Within r2SCAN + SOC, conduction electrons in Ag₂CdSiTe₄ (I4̄2m, No. 121) (remark: The undoped crystal's own electrons and holes change the coefficient by 10 μV/K or more up to 10¹⁸ per cm³ at 900 K, and the second set's often at heavier doping and lower temperature too. Those values hang on the gap, and on giving electrons and holes the same relaxation time. r2SCAN usually makes a gap too narrow. HSE06 gives these bands a gap of 0.90 eV) is found to have a S (900 K, doping 1e+18 cm⁻³) of -299 μV K⁻¹, a S (900 K, doping 1e+19 cm⁻³) of -265 μV K⁻¹ and a S (900 K, doping 1e+20 cm⁻³) of -157 μV K⁻¹.
Within HSE06, an antimony substitutional on selenium in Nb₂Se₉ (P1̄, No. 2) (site 2i at 0.08 0.84 0.17) is found to have an acceptor ionization energy (0/-1) of 0.63 eV and an E_CBM - E(0/-1) of 0.85 eV.